Calculated properties

rVV10 run on Ti2VS3Se3 (P3m1, no. 156) finished: bulk modulus B0 = 40 GPa
r²SCAN run on MoYO3 (Pnma, no. 62) finished: bulk modulus B0 = 191 GPa
r²SCAN run on TiMn2B4 (Immm) finished: bulk modulus B0 = 240 GPa
r²SCAN run on PtMn (P4/mmm, no. 123) finished: bulk modulus B0 = 181 GPa
PET-OMat-S (machine-learned potential) run on AlGa2In3Sb6 (P-4m2, no. 115) finished: bulk modulus B0 = 40 GPa
r²SCAN+rVV10 run on In7GdTeSe19 (P1, no. 1) finished: bulk modulus B0 = 17 GPa
PBEsol run on VTiZrN3 (Imm2, no. 44) finished: bulk modulus B0 = 283 GPa
r²SCAN run on InAg6Ba12 (Im-3, no. 204) finished: bulk modulus B0 = 15 GPa
r²SCAN+rVV10 run on YAg3Te3 (R-3) finished: bulk modulus B0 = 43 GPa
r²SCAN run on W2PbCaO8 (I-4, no. 82) finished: bulk modulus B0 = 79 GPa
r²SCAN run on SnNiY (Pnma, no. 62) finished: bulk modulus B0 = 97 GPa
SevenNet-l3i5 (machine-learned potential) run on FeNi3Pt4 (I4/mmm) finished: bulk modulus B0 = 248 GPa